With GGA-PBEsol, we obtain for gamma-SnF2 (space group P41212) a unit cell volume of 208.7 Å³ and a number of atoms in the cell of 12.
Calculations on orthorhombic InGaAs2O8 (space group Immm) with r²SCAN yield a conventional cell volume of 247.3 Å³ and a number of formula units Z of 2.
Calculations on rhombohedral Sc-Pt-Ag-Zn compound Sc4Pt2AgZn (space group R-3m) with GGA-PBEsol yield a unit cell volume (hexagonal axes) of 428.2 Å³ and a number of formula units Z of 3.
With r2SCAN+rVV10, we obtain for rhombohedral Ca2HfN2 (calcium hafnium nitride) (space group R-3m) a cell volume (hexagonal axes) of 252.6 Å³ and a number of formula units Z of 3.